DFT results

## monoclinic Th2C2Sb (space group C2/c)
derived from the RPA on the volume (on r2SCAN's orbitals) results
RPA-calculated Th mass loading per unit volume: 7.06 g/cm3